{"compound": "tetragonal RuYGeH", "space_group": "P4/nmm", "method": "DFT-r2SCAN", "unit cell volume (8 atoms) [Å³]": 121.4}
{"compound": "hexagonal Al2Cu2ZrY", "space_group": "P-6m2", "method": "DFT-PBEsol", "unit cell volume [Å³]": 107.7, "number of formula units Z": 1, "volume per atom [Å³]": 17.96}
{"compound": "rhombohedral LuSmP2", "space_group": "R-3m", "method": "DFT-r2SCAN", "unit cell volume (hexagonal axes, 12 atoms) [Å³]": 273.0, "volume per atom [Å³]": 22.75}
{"compound": "orthorhombic Zn5Au", "space_group": "Cmmm", "method": "DFT-PBEsol", "unit cell volume [Å³]": 173.0, "number of formula units Z": 2, "volume per atom [Å³]": 14.41}
{"compound": "trigonal BAlN2", "space_group": "P3m1", "method": "PET-MAD-S 1.6 (machine-learned potential)", "unit cell volume [Å³]": 65.24, "number of atoms in the cell": 8}
{"compound": "tetragonal RbK2OBr", "space_group": "P4/mmm", "method": "DFT (LDA)", "unit cell volume [Å³]": 136.4, "number of formula units Z": 1}
{"compound": "orthorhombic RuZrSi2", "space_group": "Cmcm", "method": "DFT-r2SCAN", "unit cell volume (16 atoms) [Å³]": 244.2}
{"compound": "monoclinic Ba2RbP5O15", "space_group": "Pc", "method": "MS2", "unit cell volume [Å³]": 697.8, "number of formula units Z": 2}
{"compound": "rhombohedral Ga2RaH6", "space_group": "R3m", "method": "r²SCAN+rVV10", "unit cell volume (hexagonal axes, 27 atoms) [Å³]": 450.9, "volume per atom [Å³]": 16.70}
{"compound": "tetragonal Al2LuLaO6", "space_group": "P4/mmm", "method": "DFT-PBEsol", "unit cell volume (Z = 1) [Å³]": 102.5}
{"compound": "trigonal InAl5P3Bi3", "space_group": "P3m1", "method": "DFT-r2SCAN", "unit cell volume (Z = 1) [Å³]": 320.5, "volume per atom [Å³]": 26.71}
{"compound": "trigonal Ir2LaMgGe2", "space_group": "P-3m1", "method": "DFT-r2SCAN", "unit cell volume [Å³]": 114.2, "number of atoms in the cell": 6}
{"compound": "rhombohedral Cu5K2P3", "space_group": "R3m", "method": "r²SCAN+rVV10", "unit cell volume (hexagonal axes) [Å³]": 542.7, "number of atoms in the cell": 30}
{"compound": "cubic InCu4La", "space_group": "F-43m", "method": "SOGGA", "unit cell volume (24 atoms) [Å³]": 384.0}
{"compound": "rhombohedral HgCd3Te4", "space_group": "R3m", "method": "r²SCAN0", "unit cell volume (hexagonal axes) [Å³]": 833.7, "number of formula units Z": 3}
{"compound": "3C-SiC", "space_group": "F-43m", "method": "DFT-r2SCAN", "unit cell volume (8 atoms) [Å³]": 82.57, "volume per atom [Å³]": 10.32}
{"compound": "monoclinic OsCs2O2F4", "space_group": "C2/m", "method": "SevenNet-l3i5 (machine-learned potential)", "unit cell volume (18 atoms) [Å³]": 361.1, "volume per atom [Å³]": 20.06}
{"compound": "orthorhombic Au5Fe", "space_group": "Cmmm", "method": "DFT-PBEsol", "unit cell volume [Å³]": 195.8, "number of atoms in the cell": 12}
{"compound": "trigonal HfSTe", "space_group": "P-3m1", "method": "PBE+D3(BJ)", "unit cell volume [Å³]": 148.6, "number of formula units Z": 2}
{"compound": "CsNa2Sb", "space_group": "Pmmn", "method": "HSE06+D3", "unit cell volume [Å³]": 276.1, "number of atoms in the cell": 8, "volume per atom [Å³]": 34.51}
{"compound": "tetragonal MgCu4Ca3N4", "space_group": "P-4m2", "method": "DFT-r2SCAN", "unit cell volume [Å³]": 172.2, "number of atoms in the cell": 12}
{"compound": "tetragonal AlSn3", "space_group": "P4/mmm", "method": "DFT-PBE", "remark": "doubtful: the cell's symmetry or starting geometry may have kept it from a lower structure", "unit cell volume [Å³]": 100.9, "number of atoms in the cell": 4}
{"compound": "Rb2La5In2Te6", "space_group": "P-3m1", "method": "r²SCAN+rVV10", "unit cell volume [Å³]": 545.1, "number of formula units Z": 1, "volume per atom [Å³]": 36.34}
{"compound": "Cu2InGaO4", "space_group": "P2/m", "method": "DFT-r2SCAN", "unit cell volume [Å³]": 98.62, "number of formula units Z": 1, "volume per atom [Å³]": 12.33}